With r2SCAN+rVV10, we obtain for cubic TiN(100) covered by cubic ZrMo2(110) a separation work of 2.97 J m⁻², a shortest interfacial contact distance of 2.11 Å and a contact potential difference Φ(ZrMo2) − Φ(TiN) of 1.14 eV.
Calculations on NaHSe [C2] (on the lattice of NaHS) with HSE06 yield a calculated band-gap energy of 3.61 eV.
Calculations on Ga2GeSe [No. 122] (at p = 4 GPa) with PBEsol yield a calculated smallest direct gap of 0.687 eV.
With r2SCAN, we obtain for C2Hf3 [No. 70] a formation enthalpy of -0.93 eV per atom.
With r2SCAN, we obtain for GeNi3Sn [No. 187] an average volume per atom of 13.8 Å^3/atom.
Calculations on the (100) surface of Ca4FeO5 [I4/m] (7.3 Å film) with r2SCAN yield an average nearest-neighbour interatomic distance of 2.175 Å, a slab thickness between the outermost nuclei of 6.926 Å and a shortest interatomic distance d_min of 2.060 Å.
Calculations on BaBiO5V [No. 2] with r2SCAN yield a splitting of the top two valence bands of 0.48 eV.
With r2SCAN, we obtain for HfN2Zn [No. 33] a d_h of 4.8 pC/N, a minimum principal piezoelectric strain coefficient for a field along the polar axis of -8.8 pC/N, a max. piezoelectric shear coefficient d_shear of 22.9 pC/N and a max. thickness-shear k² of 14.1 %.